Calculated properties

r2SCAN predicts that PbFe4S7 [P1] has a calculated band gap of 0.88 eV.
DD-r2SCANH with spin-orbit coupling predicts that BaSrNH [R3m, No. 160] has a calculated band gap of 3.16 eV.
Measurements on PbO (Pbcm) find a band gap of 2.8 eV (massicot). an optimally tuned hybrid with spin-orbit coupling predicts that beta-plumbous oxide has a calculated band gap of 2.96 eV.
HSE06@PBE gives NaNCO [R3m, No. 160] (at 2.5 GPa) a calculated band gap of 6.04 eV.